First-principles data

## K2PdTe2 (space group Immm)
r2SCAN+rVV10 results
energy above the ground-state hull: 0.0 meV/atom
cohesive energy (E_coh): 3.19 eV per atom
theoretical density: 4.58 g/cm3
formation energy E_f calculated with spin–orbit coupling (SOC): -0.921 eV per atom

## SmPm3O6 (space group R-3, #148)
r2SCAN meta-GGA results
remark: 4f levels left out
energy above the ground-state hull: 19 meV/atom
theoretical density: 6.77 g/cm3

## CrSbPoO6 (space group P-31c, #163)
r2SCAN+U results
energy above the ground-state hull: 17 meV/atom
theoretical density: 7.18 g/cm3
formation energy E_f calculated with spin–orbit coupling (SOC): -1.624 eV per atom

## K3PuBr6 (space group R-3)
r2SCAN+U results
energy above the ground-state hull: 23 meV/atom
theoretical density: 3.44 g/cm3

## Pb2TlPt2PdCe3 (space group Amm2, #38)
r2SCAN meta-GGA results
energy above the ground-state hull: 0.0 meV/atom
cohesive energy (E_coh): 4.79 eV per atom
theoretical density: 11.73 g/cm3

## CrSc3O6 (space group R-3, #148)
r2SCAN+U results
energy above the ground-state hull: 0.0 meV/atom
theoretical density: 4.14 g/cm3

## MoLaO4F (space group P2_1/c, #14)
r2SCAN meta-GGA results
energy above the ground-state hull: 9 meV/atom
cohesive energy (E_coh): 6.18 eV per atom
theoretical density: 4.70 g/cm3

## BiZnCa2As (space group P2_1/m, #11)
r2SCAN+rVV10 results
energy above the ground-state hull: 63 meV/atom
cohesive energy (E_coh): 3.26 eV per atom
theoretical density: 5.10 g/cm3
formation energy E_f calculated with spin–orbit coupling (SOC): -0.903 eV per atom

## CuBiFr2Br6 (space group Fm-3m, #225)
r2SCAN+rVV10 results
energy above the ground-state hull: 13 meV/atom
theoretical density: 5.98 g/cm3
formation energy E_f calculated with spin–orbit coupling (SOC): -1.218 eV per atom

## C2PN3Cl4 (space group Cmcm, #63)
r2SCAN+rVV10 results
energy above the ground-state hull: 161 meV/atom
cohesive energy (E_coh): 4.15 eV per atom
theoretical density: 2.09 g/cm3

## La7BBr12 (space group R-3, #148)
r2SCAN+rVV10 results
energy above the ground-state hull: 33 meV/atom
cohesive energy (E_coh): 4.58 eV per atom
theoretical density: 4.79 g/cm3

## ZrCeCa2As4 (space group P2/m, #10)
r2SCAN meta-GGA results
energy above the ground-state hull: 13 meV/atom
cohesive energy (E_coh): 4.62 eV per atom
theoretical density: 5.11 g/cm3